First-principles data

[r²SCAN] monoclinic Ba2BiTaO6: net magnetic moment = 0.00 μB/formula unit
[r2SCAN+U+rVV10] Mn(HF2)2 (I4/mcm): net magnetic moment = 0.00 μB/formula unit
[r2SCAN+D4] LiICl4 (P-1): net magnetic moment = 0.00 μB/formula unit
[GGA-PBE] NaLi2 (Fd-3m): net magnetic moment = 0.00 μB/formula unit
[r²SCAN] Ca4IrAlSi2 (I4/mcm): net magnetic moment = 0.00 μB/formula unit
[HISS] Ti2MnPd2CoAl2 (P-4m2) (remark: doubtful; another spin order may be lower): net magnetic moment = 1.95 μB/formula unit
[r2SCAN+rVV10] VAsO3 (R-3) (remark: the magnetic order is undecided): net magnetic moment = 0.00 μB/formula unit
[r²SCAN] V4Ni2O9F3 (Amm2) (remark: another spin order may be lower): net magnetic moment = 7.00 μB/formula unit
[r²SCAN] Ca3NiAg (P21/m): net magnetic moment = 0.00 μB/formula unit
[PBE0] LiAlS2 (I-42d): net magnetic moment = 0.00 μB/formula unit
[DFT-LDA] MoCrGe2S2 (P2/m) (remark: not the ground state): net magnetic moment = 0.80 μB/formula unit
[HSE03] Mn4Rh4BiSb3 (P-43m) (remark: another spin order may be lower): net magnetic moment = 16.04 μB/formula unit
[r2SCAN+rVV10] Ca2NiIrN2 (P42/mnm): net magnetic moment = 0.00 μB/formula unit
[r²SCAN] Al20AsN19 (Pm): net magnetic moment = 0.00 μB/formula unit
[r²SCAN] PbHgO3 (P63/mmc): net magnetic moment = 0.00 μB/formula unit
[rev-vdW-DF2] Cu2MoCl6 (R-3) (remark: another spin order may be lower): net magnetic moment = 2.00 μB/formula unit
[r2SCAN+U] Cs2NaMnF6 (C2/m) (remark: the magnetic order is undecided): net magnetic moment = 4.0 μB/formula unit
[GGA-PBEsol] MnSiAl (P42/mmc) (remark: another spin order may be lower): net magnetic moment = 0.97 μB/formula unit
[GGA-PBE] Sc2Al3C3N (P63/mmc): net magnetic moment = 0.00 μB/formula unit
[GGA-PBEsol] La2TiGaO6 (P4/mmm) (remark: another spin order may be lower): net magnetic moment = 0.70 μB/formula unit
[r²SCAN] ScZrH3 (R-3m): net magnetic moment = 0.00 μB/formula unit
[GGA-PBE] AlWCo4 (F-43m) (remark: another spin order may be lower): net magnetic moment = 1.25 μB/formula unit
[r²SCAN] Mn2Ni (Pnma): net magnetic moment = 0.00 μB/formula unit
[r²SCAN] KNa2LiBe2F8 (P-3): net magnetic moment = 0.00 μB/formula unit
[r²SCAN] Co8Ni (I4/mmm): net magnetic moment = 15.61 μB/formula unit
[r²SCAN] Ti3Os2Zn (P4/mmm): net magnetic moment = 0.00 μB/formula unit
[r²SCAN] Bi2Se2S (R-3m): net magnetic moment = 0.00 μB/formula unit
[GGA-PBEsol] RuPt (P-6m2): net magnetic moment = 0.00 μB/formula unit
[r²SCAN] Sm2Ru5Ga9 (I4/mmm) (remark: 4f moments left out): net magnetic moment = 0.00 μB/formula unit
[DFT-LDA] MnNiAl2 (P4/mmm): net magnetic moment = 2.12 μB/formula unit
[r²SCAN] CoPd5 (Cmmm): net magnetic moment = 3.87 μB/formula unit
[r2SCAN+rVV10] Rb2MnCr2Se6 (C2/m): net magnetic moment = 9.00 μB/formula unit